Calculated properties

[r2SCAN+rVV10] TlAgSe in P4/nmm: unit cell volume = 149.9 Å³, number of formula units Z = 2
[WC] tetragonal Br2ClCsPb in P4/mmm: volume of the unit cell (Z = 1) = 196.5 Å³, volume per atom = 39.31 Å³
[DFT-LDA] chalcopyrite AgTlSe2 in I-42d: unit cell volume = 451.7 Å³, number of formula units Z = 4, volume per atom = 28.23 Å³
[DFT-LDA] tetragonal AuInO2 in P4/mmm: unit cell volume = 55.46 Å³, number of formula units Z = 1